Simulation summary

Compound & Symmetry & Theory & Remark & Result \\
\hline
Y2CoSi2 & C2/m & r2SCAN & - & volume of the unit cell (20 atoms) 377.8 Å³; volume per atom 18.89 Å³ \\
ZnZrN$_2$ & I4$_1$/amd, tetragonal & r2SCAN & - & volume of the unit cell 185.6 Å³; number of atoms in the cell 16 \\
Ti$_2$Ta$_2$N$_3$ & I4/mmm, tetragonal & r2SCAN & - & volume of the unit cell 157.2 Å³; number of atoms in the cell 14 \\
VZn$_2$ & Cmcm, orthorhombic & r2SCAN & - & volume of the unit cell (12 atoms) 167.0 Å³ \\
Ti$_4$Ta$_2$Ga$_3$C$_4$ & P$\bar{6}$m2, hexagonal & r2SCAN & - & volume of the unit cell (13 atoms) 173.7 Å³ \\
Sb4As2Se3 & C2/m & SevenNet-l3i5 (machine-learned potential) & doubtful: it relaxed to a cell whose proportions differ from the given one's by over 8% & volume of the unit cell 547.5 Å³; number of formula units Z 2 \\
Mg4Te3Se & Pm-3m & r2SCAN & - & volume of the unit cell (8 atoms) 199.1 Å³; volume per atom 24.89 Å³ \\
Ca$_2$Pd$_3$Ag & R$\bar{3}$m, rhombohedral & LDA & - & volume of the unit cell (hexagonal axes, 18 atoms) 329.2 Å³ \\
LaTiO$_3$ (lanthanum titanium trioxide) & P3m1, trigonal & SevenNet-l3i5 (machine-learned potential) & - & volume of the unit cell (5 atoms) 69.54 Å³ \\
In4NAs3 & R3m & LDA & - & volume of the unit cell (hexagonal axes) 576.6 Å³; number of formula units Z 3 \\
Sn2Ge2SSe2Te & Pmm2 & PET-MAD-S 1.6 (machine-learned potential) & - & volume of the unit cell 211.0 Å³; number of formula units Z 1 \\
Mg5SSe4 & Imm2 & HSE06 & - & volume of the unit cell 510.6 Å³; number of atoms in the cell 20 \\
Sc3Al3P2O6 & C2/m & MACE-MPA-0 (machine-learned potential) & - & volume of the unit cell (28 atoms) 361.3 Å³ \\
PtNi$_2$Al$_3$ & P4/mmm, tetragonal & BEEF-vdW & - & volume of the unit cell 78.56 Å³; number of formula units Z 1 \\
In$_3$GaAlP$_5$ & Cm, monoclinic & BLYP & - & volume of the unit cell (20 atoms) 505.9 Å³ \\
PuZn2 & Fd-3m & PET-OMat-S (machine-learned potential) & - & volume of the unit cell (24 atoms) 455.7 Å³ \\
Zn$_4$As$_2$IBr & I$\bar{4}$, tetragonal & LDA & - & volume of the unit cell 397.5 Å³; number of formula units Z 2 \\
CuAuRe$_2$O$_8$ & I$\bar{4}$, tetragonal & MACE-MPA-0+D3(BJ) (machine-learned potential) & - & volume of the unit cell (24 atoms) 343.2 Å³ \\
Al$_3$In$_3$P$_2$N$_3$Sb & Pmm2, orthorhombic & r2SCAN & - & volume of the unit cell 219.9 Å³; number of formula units Z 1; volume per atom 18.33 Å³ \\
InCu$_3$O$_2$ & R$\bar{3}$m, rhombohedral & PBEsol & - & volume of the unit cell (hexagonal axes, 18 atoms) 276.5 Å³ \\
CaCl2-type calcium bromide & Pnnm, orthorhombic & HSE06 & - & volume of the unit cell (Z = 2) 202.4 Å³ \\
Ti$_2$Co$_3$RuIn$_2$ & Pn$\bar{3}$m, cubic & r2SCAN & - & volume of the unit cell (16 atoms) 231.2 Å³ \\
Rb3Sr & Pm-3m & LDA & - & volume of the unit cell 272.2 Å³; number of atoms in the cell 4 \\
Ca$_2$BiNbO$_6$ & P4/mmm, tetragonal & PBE & - & volume of the unit cell (Z = 1) 151.7 Å³ \\